crystal	space group	method	remark	formation energy referenced to the I4/m phases of Fr$_5$HBr$_4$ and Cs$_5$HBr$_4$ [meV atom⁻¹]
Fr2Cs3HBr4	Cm	GGA-PBEsol	doubtful: the cell and its end members may not have kept one structure	0.761